{"formula": "Y3CAs", "sg": "Cmcm", "xc": "r2SCAN meta-GGA", "main component V_zz of the EFG tensor at C [×10²¹ V/m²]": -0.34, "carbon electric field gradient (EFG) asymmetry parameter": 0.70, "main component V_zz of the EFG tensor at As [×10²¹ V/m²]": -7.99, "arsenic electric field gradient (EFG) asymmetry parameter": 0.44, "magnitude of e²qQ/h at the As site [MHz]": 60.1, "highest nuclear quadrupole resonance frequency of arsenic [MHz]": 31.0}
{"formula": "SrYAuTe3", "sg": "P21/m", "xc": "r2SCAN+rVV10", "main component V_zz of the EFG tensor at Sr [×10²¹ V/m²]": -2.67, "strontium electric field gradient (EFG) asymmetry parameter": 0.82, "magnitude of e²qQ/h at the Sr site [MHz]": 19.7, "highest nuclear quadrupole resonance frequency of strontium [MHz]": 3.09, "main component V_zz of the EFG tensor at Y [×10²¹ V/m²]": -1.74, "yttrium electric field gradient (EFG) asymmetry parameter": 0.73}
{"formula": "CaAgSF", "sg": "P4/nmm", "xc": "HSE06 hybrid DFT", "computed lowest direct bandgap [eV]": 2.32, "computed band gap including spin-orbit coupling [eV]": 2.31}
{"formula": "PtPd₃Ni₄", "sg": "Cm", "case": "spins ferromagnetic", "xc": "DFT (PBEsol)", "magnetization M [μB/atom]": 0.5}
{"formula": "MgPd2Zn3", "sg": "C2/c", "xc": "r2SCAN meta-GGA", "PDOS(E_F) of palladium 4d orbitals per eV per atom of Pd": 0.14, "PDOS(E_F) of zinc 3d orbitals per eV per atom of Zn": 0.006}
{"formula": "La₂Ni₃Zn", "sg": "Fmmm", "xc": "r2SCAN meta-GGA", "(ρλ)_max (worst transport axis) [×10⁻¹⁶ Ω m²]": 17.0}
{"formula": "MgCrN₂", "sg": "Pna2₁", "xc": "r2SCAN meta-GGA", "plasma energy ħω_p [eV]": 0.80, "root-mean-square Fermi velocity [×10⁵ m/s]": 1.58, "figure of merit ρ_0λ [×10⁻¹⁶ Ω m²]": 147, "minimum plasma energy ħω_p [eV]": 0.66, "largest principal plasma frequency [eV]": 0.88, "resistivity × MFP along the best axis [×10⁻¹⁶ Ω m²]": 126}
{"formula": "La₂MgPd₄Sb₃", "sg": "P4̄m2", "xc": "r2SCAN meta-GGA", "Fermi-level DOS including spin-orbit effects [per eV per atom]": 0.48}
{"formula": "CaTiN₂", "sg": "Pmmn", "xc": "r2SCAN meta-GGA", "highest phonon frequency ω_max [cm-1]": 875, "maximum longitudinal phonon frequency at the Gamma point [cm-1]": 875, "mean vibrational frequency [cm-1]": 370, "θ_D (from mean phonon frequency) [K]": 709, "widest gap in the phonon density of states [cm-1]": 0, "zero-point energy correction [meV per atom]": 68.7}
{"formula": "GaAs (100) [F4̄3m]/AlGaAs₂ (001) [P4̄m2] [zincblende (100)], lattice match 4", "xc": "r2SCAN+rVV10", "smallest atom-to-atom distance between the two slabs [Å]": 2.45, "potential step due to the interface dipole [eV]": -0.07}
{"formula": "Mg₂SnO₄", "sg": "C2/m", "xc": "MACE-MPA-0 (machine-learned potential)", "formation energy from the elements [eV atom⁻¹]": -2.3}
{"formula": "LaIrAs2", "case": "(11-20) film, about 10 Å thick (on the ordered crystal's own axes)", "xc": "DFT (PBEsol)", "electronic DOS in a window of about ±0.2 eV centered on the Fermi energy [states/eV per atom]": 0.505}
{"formula": "Ca5Ir2ICl", "sg": "R3m", "xc": "r2SCAN meta-GGA", "formation energy from the elements [eV atom⁻¹]": -0.8}
{"formula": "ordered Ge₀.₇₅Si₀.₂₅", "sg": "R3m", "case": "-1% biaxial strain in the (0001) plane", "xc": "r2SCAN meta-GGA", "mean atomic volume [Å³ per atom]": 22}
{"formula": "Sr₃Mg₂Pd₄", "sg": "C2/m", "xc": "r2SCAN meta-GGA", "imaginary part of the interband dielectric function at 3 eV": 6.3, "imaginary part of the interband dielectric function at 5 eV": 3.4}
{"formula": "AgZn₂AlO₄", "sg": "I4̄2m", "case": "at 600 K", "xc": "r2SCAN meta-GGA", "lattice thermal conductivity κ_L in the a direction [W/m·K]": 2.1, "κ_lat (b axis) [W/m·K]": 2.1, "lattice thermal conductivity along [001] [W/m·K]": 1.7}
{"formula": "MnPdPt₄As", "sg": "P4/mmm", "xc": "r2SCAN meta-GGA", "magnetization [T]": 0.49, "P(E_F) [%]": 31}
{"formula": "BaAgAs", "sg": "P6₃/mmc", "case": "silver self-interstitial (Agᵢ)", "xc": "HSE06 hybrid DFT", "remark": "further charges may be stable", "trap level E_t − E_v (+/-) [eV]": 0.45, "trap depth E_c − E_t (+/-) [eV]": 0.24}
{"formula": "Mg₃Y₆CuNi₂", "sg": "Cmmm", "xc": "AM05", "remark": "doubtful: it includes the strain energy of another functional's geometry", "formation energy from the elements [eV atom⁻¹]": -0.2}
{"formula": "HfZrO₄", "sg": "I4₁/a", "xc": "HSE06 hybrid DFT", "electronic part of the relative permittivity (ε_el)": 4.52, "refr. index": 2.13, "optical anisotropy Δn": 0.099, "reflectance R (hν < E_g)": 0.130, "electronic dipole polarizability [Å³ per formula unit]": 8.66}
{"formula": "Mo₂TaSi₃", "sg": "Amm2", "xc": "rev-vdW-DF2", "formation energy from the elements [eV atom⁻¹]": -0.1}
{"formula": "VNi₂Ru", "sg": "I4̄m2", "xc": "r2SCAN meta-GGA", "magnitude of e²qQ/h at the Ru site [MHz]": 36.9, "highest nuclear quadrupole resonance frequency of ruthenium [MHz]": 11.1}
{"formula": "Y5Rh2O12", "sg": "C2/m", "case": "at 8 GPa", "xc": "r2SCAN meta-GGA", "magnetization M [μB/atom]": 0.2}
{"formula": "Ga₄SnO₈", "sg": "C2/m", "case": "hole transport", "xc": "r2SCAN + spin-orbit coupling", "thermopower at 300 K for a doping level of 1e+18 cm⁻³ [μV K⁻¹]": 723, "thermopower at 300 K for a doping level of 1e+19 cm⁻³ [μV K⁻¹]": 525, "thermopower at 300 K for a doping level of 1e+20 cm⁻³ [μV K⁻¹]": 327, "thermopower at 300 K for a doping level of 1e+21 cm⁻³ [μV K⁻¹]": 134}